Crystal	Space group	Case	measured	Functional	Remark	Result
quaternary Heusler SnNiCoMn	#216	ε_biax = -1% in the (001) plane	-	DFT (PBEsol)	without LO-TO splitting	ω_max(Γ) 238 cm-1
Ra2BiFeO6	Fm-3m	-	-	hybrid DFT (HSE06)	-	theoretical Eg 0.89 eV
C6H12MnN8O4	P-1	-	-	r2SCAN+rVV10	without LO-TO splitting	ω_max(Γ) 3294 cm-1
MnCaTe2	#164	-	-	hybrid DFT (HSE06)	-	electronic part of the relative permittivity (εel) 7.70; index of refraction (n) 2.77; birefringence 0.020; optical reflectivity at photon energies below Eg 0.221; αel 18.6 Å³ per formula unit
CdZn4Te5	Cm	-	-	r2SCAN+D4	-	volume 29.4 Å³/atom
AuPtSr2	#38	-	-	DFT (r2SCAN)	-	real part of the dielectric function at 633 nm 3.9; ε2 at 633 nm 12
TmVO4	I41/amd	electrons	-	r2SCAN+SOC	-	S (600 K, doping 1e+18 cm⁻³) -609 μV K⁻¹; S (600 K, doping 1e+19 cm⁻³) -411 μV K⁻¹; S (600 K, doping 1e+20 cm⁻³) -220 μV K⁻¹; S (600 K, doping 1e+21 cm⁻³) -74 μV K⁻¹
Hf4GaN2	P21/m	neutral Hf vacancy (3-fold site), 28-atom cell	-	vdW-DF2	-	mean density of states in a window of roughly ±0.4 eV centred on EF 0.351 states/eV per atom
Zr4BiSb	I4mm	-	-	DFT (r2SCAN)	-	interband ε2 at 3 eV 12; interband ε2 at 5 eV 13
SrLaB2O6	#15	-	-	DFT (r2SCAN)	-	total magnetic moment per atom 0.00 μB per atom
AlNiS2	#24	-	-	r2SCAN+U and HSE06	-	elastic constant C11 124 GPa; elastic constant C12 69.6 GPa; elastic constant C13 52.4 GPa; elastic constant C22 101 GPa; elastic constant C23 70.2 GPa; elastic constant C33 140 GPa
Ga3OsSc4	#123	-	-	DFT (r2SCAN)	-	DOS at the Fermi level 0.33 per eV per atom
CdS	#160	ε_biax = +0.75% in the (0001) plane	unstrained CdS (P63mc): band gap = 2.42 eV (bulk)	hybrid DFT (HSE06)	-	theoretical Eg 2.14 eV
TiN	#194	-	-	DFT (r2SCAN)	-	CIELAB lightness L* 81; CIE 1976 a* coordinate -4; CIELAB b* 19; CIELAB chroma 19
BiAlO4	#152	-	-	DFT (r2SCAN)	-	⟨ε∞⟩ 3.753; directionally averaged long-wavelength refractive index 1.937
Pd12VHf3	#123	-	-	DFT (r2SCAN)	-	partial DOS of Hf 5d states at EF per eV and Hf atom 0.14; partial DOS of V 3d states at EF per eV and V atom 0.94; partial DOS of Pd 4d states at EF per eV and Pd atom 0.049
TaHfN3	#73	-	-	DFT (r2SCAN)	-	volume 12.1 Å³/atom
Fe3WSc2	#194	-	-	DFT (r2SCAN)	-	resistivity–mean free path product along the worst axis 23.9 ×10⁻¹⁶ Ω m²
Cd2Cs2OSe2(010) slab	#12	t_film = 4.3 Å	-	DFT (PBEsol)	-	surface ionization energy 3.08 eV
AlGa2N2P	#156	(11-20)-plane biaxial strain: +2%, cell clamped out of plane	-	DFT-LDA	-	mean density of states in a window of roughly ±0.2 eV centred on EF 0.080 states/eV per atom
IrNiHf4	#97	-	-	DFT (r2SCAN)	the magnetic order is undecided	highest magnetic moment on any atom 0.08 Bohr magnetons; magnetisation μ0M 0.05 T; absolute value of the spin polarization at EF 5 %
Gd2BiO2	I4/mmm	Ta substituting for Gd, 25% Ta	-	DFT (PBEsol)	-	unit-cell edge length a 3.838 Å; cell length c 12.37 Å; ⟨dNN⟩ (dopant site, 4-fold coordination) 2.015 Å; change in cell volume per atom -9.889 %
rhombohedral Ba3V2O8(01-15) on top of cubic CuI(110)	-	-	-	r2SCAN+rVV10 with HSE06 band edges	-	VBO (Ba3V2O8 relative to CuI) -2.80 eV; CBO (Ba3V2O8 relative to CuI) -0.0182 eV
OsKBr6	#15	-	-	r2SCAN+rVV10	-	E_f -0.68 eV per atom